Computed values

| compound | space group | theory | result |
|---|---|---|---|
| Cs₅NpO₅ | No. 12 | r2SCAN+rVV10 | magnitude of the Np spin magnetic moment with spin-orbit coupling 0.93 μB |
| Li₆Pu₂O₇ | No. 2 | r2SCAN shifted to the HSE06 gap | direct-transition absorption onset at α = 1 × 10⁴ cm⁻¹ 3.21 eV; calculated energy difference ΔE (absorption onset minus band gap) 0.22 eV; direct-transition absorption onset at α = 10 × 10⁴ cm⁻¹ 3.29 eV; α at 589 nm (direct transitions only) 0.00 per μm; ideal solar cell efficiency for a 0.5 μm thick absorber with direct absorption only 2.6 % |